Computed values

As1 Fe1 Pd1 (space group P4/nmm)
functional: PBEsol+DMFT
γ: 76.71 mJ/(mol K²)

ZrNiPdAl (space group P63mc)
functional: r²SCAN
convex hull distance ΔE<sub>hull</sub>: 26 meV/atom
E<sub>coh</sub> per atom: 5.23 eV/atom
electronic density of states at the Fermi level N(E<sub>F</sub>): 0.70 per eV per atom
γ<sub>bare</sub>: 6.64 mJ/(mol K²)
ρ<sub>calc</sub>: 7.44 g/cm³

Mo<sub>3</sub>Sb<sub>7</sub> (trimolybdenum heptaantimonide) (space group Im-3m)
functional: r²SCAN
constant-volume heat capacity at 50 K: 92 J/(mol K)
constant-volume heat capacity at 100 K: 178 J/(mol K)
constant-volume heat capacity at 200 K: 227 J/(mol K)
constant-volume heat capacity at 298 K: 239 J/(mol K)
constant-volume heat capacity at 600 K: 247 J/(mol K)
constant-volume heat capacity at 1000 K: 248 J/(mol K)

Au<sub>3</sub>In<sub>2</sub> with 6/12 of the Au sublattice occupied by Pd
functional: r²SCAN
ΔV/V on formation from the elements: -2.01 %
energy of formation ΔE<sub>f</sub>: -0.385 eV/atom
reaction energy for formation from competing phases: 0.018 eV/atom